Simulation summary

Q: What does LDA (VWN) give for orthorhombic FeMnNiPt (Cmmm) (remark: another spin order may be lower)?
A: The net magnetic moment is 5.87 μB per formula unit.

Task: estimate the r2SCAN result for cubic Al₁₂Be₁₂Li₄Ru (I4̄3m).
Answer: net magnetic moment 0.00 μB per formula unit

Q: What does r2SCAN give for triclinic Se₄SnTe₈Zn₁₁ (P1)?
A: The net magnetic moment is 0.00 μB per formula unit.

Q: What does r2SCAN give for orthorhombic CCaV (Pnma)?
A: The net magnetic moment is 0.00 μB per formula unit.

Task: estimate the r2SCAN+U result for ZnIn3V4O16 (P2/m).
Answer: net magnetic moment 1.00 μB per formula unit

Task: estimate the r2SCAN result for tetragonal Ag₂BInO₄ (I4̄).
Answer: net magnetic moment 0.00 μB per formula unit

Q: What does r2SCAN give for HfZrN (P3m1)?
A: The net magnetic moment is 0.21 μB per formula unit.

Q: What does r2SCAN give for tetragonal AuCs₂Sn (I4̄c2)?
A: The net magnetic moment is 0.00 μB per formula unit.

Q: What does mBEEF give for orthorhombic FeO₃Ti (Amm2) (remark: another spin order may be lower)?
A: The net magnetic moment is 4.0 μB per formula unit.

Task: estimate the r2SCAN+rVV10 result for CaCrO4 (I41/amd).
Answer: net magnetic moment 0.00 μB per formula unit

Task: estimate the PBE0 result for monoclinic LiO₈W₂Yb (P2/c).
Answer: net magnetic moment 1.00 μB per formula unit

Q: What does r2SCAN+rVV10 give for cubic AcTe₂Tl (Fm3̄m)?
A: The net magnetic moment is 0.00 μB per formula unit.

Task: estimate the PBE result for TiTa6W (R3m).
Answer: net magnetic moment 0.00 μB per formula unit

Q: What does r2SCAN+U give for palmierite-type barium orthovanadate?
A: The net magnetic moment is 0.00 μB per formula unit.

Q: What does r2SCAN+rVV10 give for monoclinic CsFeSe₃Zr (P2₁/m)?
A: The net magnetic moment is 0.00 μB per formula unit.

Q: What does r2SCAN+rVV10 give for MnZn2As2 (P-3m1)?
A: The net magnetic moment is 0.00 μB per formula unit.

Task: estimate the r2SCAN result for monoclinic Ca₆InNi (P2₁/m).
Answer: net magnetic moment 0.00 μB per formula unit

Task: estimate the r2SCAN+rVV10 result for Eu2PO3N (P-3m1).
Answer: net magnetic moment 14.0 μB per formula unit

Q: What does r2SCAN+rVV10 give for tetragonal Ac₃GeTe₂ (I4/mmm)?
A: The net magnetic moment is 0.00 μB per formula unit.

Task: estimate the r2SCAN result for rhombohedral BiIn₅ (R32).
Answer: net magnetic moment 0.00 μB per formula unit

Task: estimate the r2SCAN result for monoclinic BaO₆PdSc₂ (C2/m).
Answer: net magnetic moment 0.00 μB per formula unit

Task: estimate the PBE result for orthorhombic HgS₄SiSr (Ama2).
Answer: net magnetic moment 0.00 μB per formula unit

Task: estimate the r2SCAN+U result for monoclinic CoNiO₄Y (P2₁/c).
Answer: net magnetic moment 0.00 μB per formula unit

Task: estimate the r2SCAN result for Sc2VO4 (P-1).
Answer: net magnetic moment 0.00 μB per formula unit